Calculated properties

r2SCAN meta-GGA predicts that γ-MnS (at 1.5 GPa) (remark: not the ground state) has a net magnetization of 2.50 μ_B/atom.
HSE06 hybrid DFT gives AgNiF4 [Cmmm, no. 65] a calculated band gap Eg of 0.94 eV.
MACE-MPA-0 (machine-learned potential) predicts that Y3LuB4 [Cm, no. 8] (+1.6% biaxial strain in the (001) plane) has a strain energy per atom of 6.167 meV per atom and a half-trace of the in-plane stress tensor (compression negative) of 3.344 GPa.
r²SCAN+U gives Mn2HfTiO6 [R3, no. 146] an ab-plane hole mass of 8.5 m₀ and a c-axis hole effective mass of 3.6 m₀.
r²SCAN+rVV10 gives tetragonal Ta2Si(101) grown on monoclinic NbSb2(10-1) a work of separation of 2.30 J/m2, a minimum interfacial distance of 2.66 Å and a CPD of -0.839 eV.
HSE06 with spin–orbit coupling predicts that holes in Sn2P2Se6 [P21/c, no. 14] has a S (900 K, doping 1e+18 cm⁻³) of 711 μV/K, a S (900 K, doping 1e+19 cm⁻³) of 513 μV/K, a S (900 K, doping 1e+20 cm⁻³) of 317 μV/K and a S (900 K, doping 1e+21 cm⁻³) of 134 μV/K.
r2SCAN meta-GGA gives Ta4AlP [P4/mcc, no. 124] a formation enthalpy of -0.49 eV/atom.
r²SCAN+rVV10 gives Mg2SnI6 [C2/m, no. 12] a Sn 5s orbital occupancy per atom of 2.0, an occupied Sn 5s band centre relative to the VBM of -5.44 eV, a Sn 5p orbital occupancy per atom of 1.7, an I 5p orbital occupancy per atom of 5.5 and an occupied I 5p band centre relative to the VBM of -2.38 eV.